First-principles data

Task: estimate the derived from a calculation of effective masses (r2SCAN on HSE06's structure, without spin-orbit coupling) result for rhombohedral KScTe₂ [R3̄m, #166].
Answer: complexity factor of the electrons 5.0